formula, space group, case, method, E(0/1−) - E_VBM [eV], E_CBM - E(0/1−) [eV]
MgAgSb, I-4c2, Li on Mg's site, r2SCAN with HSE06 band edges, 0.00, 0.29